First-principles data

ZrFeCo in Imma
functional: r2SCAN meta-GGA
largest atomic moment: 2.56 μB
magnetisation: 0.75 T
size of the spin polarisation at Fermi level: 14 %
lead of parallel spins over the best other order: 24 meV per magnetic atom

Cs2WBr6 (cesium hexabromotungstate(IV)) in P4/mmm
functional: r2SCAN+rVV10
largest atomic moment: 1.24 μB
magnetisation: 0.00 T
size of the spin polarisation at Fermi level: 0.0 %
lead of parallel spins over the best other order: -14 meV per magnetic atom